With r²SCAN, we obtain for trigonal HfN2Zn (space group #156) (for T = 300 K) a cubic anharmonic force as a percentage of the harmonic force at classical thermal displacements of 15, a percent of heat-carrying phonon scattering due to four-phonon processes of 9 and an off-diagonal contribution to lattice thermal conductivity in percent of 2.
Calculations on Tm6UO12 (space group R-3) (at 600 K) with r²SCAN yield a cubic anharmonic force as a percentage of the harmonic force at classical thermal displacements of 19, a percent of heat-carrying phonon scattering due to four-phonon processes of 22 and an off-diagonal contribution to lattice thermal conductivity in percent of 24.
Calculations on tetragonal AgSe2Y (space group #113) (for T = 300 K) with r²SCAN yield a cubic anharmonic force as a percentage of the harmonic force at classical thermal displacements of 23, a percent of heat-carrying phonon scattering due to four-phonon processes of 15 and an off-diagonal contribution to lattice thermal conductivity in percent of 13.
Calculations on LiAuF4 (space group C2/c) (at 300 K) with r²SCAN yield a cubic anharmonic force as a percentage of the harmonic force at classical thermal displacements of 19, a percent of heat-carrying phonon scattering due to four-phonon processes of 12 and an off-diagonal contribution to lattice thermal conductivity in percent of 14.
With r²SCAN+U, we obtain for rhombohedral FeMg2O6Sb (space group #146) (for T = 600 K) a cubic anharmonic force as a percentage of the harmonic force at classical thermal displacements of 20, a percent of heat-carrying phonon scattering due to four-phonon processes of 7 and an off-diagonal contribution to lattice thermal conductivity in percent of 10.
Calculations on orthorhombic BaMgSn (space group #62) (for T = 600 K) with r²SCAN yield a cubic anharmonic force as a percentage of the harmonic force at classical thermal displacements of 27, a percent of heat-carrying phonon scattering due to four-phonon processes of 17 and an off-diagonal contribution to lattice thermal conductivity in percent of 9.
With r²SCAN, we obtain for tetragonal Ba3Hf2O5S2 (space group #139) (for T = 300 K) a cubic anharmonic force as a percentage of the harmonic force at classical thermal displacements of 14, a percent of heat-carrying phonon scattering due to four-phonon processes of 11 and an off-diagonal contribution to lattice thermal conductivity in percent of 5.
With r²SCAN+rVV10, we obtain for Na4BaCl6 (space group Cmcm) (at 300 K) a cubic anharmonic force as a percentage of the harmonic force at classical thermal displacements of 27, a percent of heat-carrying phonon scattering due to four-phonon processes of 18 and an off-diagonal contribution to lattice thermal conductivity in percent of 29.
Calculations on Ca3Ni3PdO8 (space group R-3m) (at 600 K) with r²SCAN+U yield a cubic anharmonic force as a percentage of the harmonic force at classical thermal displacements of 21, a percent of heat-carrying phonon scattering due to four-phonon processes of 8 and an off-diagonal contribution to lattice thermal conductivity in percent of 14.
With r²SCAN, we obtain for monoclinic HgS2Zn (space group #8) (for T = 300 K) a cubic anharmonic force as a percentage of the harmonic force at classical thermal displacements of 24, a percent of heat-carrying phonon scattering due to four-phonon processes of 27 and an off-diagonal contribution to lattice thermal conductivity in percent of 9.
Calculations on monoclinic As2Te5 (space group #12) (for T = 600 K) with r²SCAN+rVV10 yield a cubic anharmonic force as a percentage of the harmonic force at classical thermal displacements of 28, a percent of heat-carrying phonon scattering due to four-phonon processes of 20 and an off-diagonal contribution to lattice thermal conductivity in percent of 15.
Calculations on Cu2SiS3 (space group Cmc21) (at 300 K) with r²SCAN yield a cubic anharmonic force as a percentage of the harmonic force at classical thermal displacements of 20, a percent of heat-carrying phonon scattering due to four-phonon processes of 14 and an off-diagonal contribution to lattice thermal conductivity in percent of 2.
Calculations on triclinic BF3Na2O4S (space group #2) (for T = 300 K) with r²SCAN yield a cubic anharmonic force as a percentage of the harmonic force at classical thermal displacements of 14.
Calculations on orthorhombic CrMg2N4Sr (space group #31) (for T = 300 K) with r²SCAN yield a cubic anharmonic force as a percentage of the harmonic force at classical thermal displacements of 15, a percent of heat-carrying phonon scattering due to four-phonon processes of 4 and an off-diagonal contribution to lattice thermal conductivity in percent of 4.
Calculations on USb2O6 (space group C2/m) (at 600 K) with r²SCAN+rVV10 yield a cubic anharmonic force as a percentage of the harmonic force at classical thermal displacements of 22, a percent of heat-carrying phonon scattering due to four-phonon processes of 15 and an off-diagonal contribution to lattice thermal conductivity in percent of 18.
With r²SCAN+rVV10, we obtain for orthorhombic Ba2InTe5Y (space group #36) (for T = 300 K) a cubic anharmonic force as a percentage of the harmonic force at classical thermal displacements of 22, a percent of heat-carrying phonon scattering due to four-phonon processes of 8 and an off-diagonal contribution to lattice thermal conductivity in percent of 9.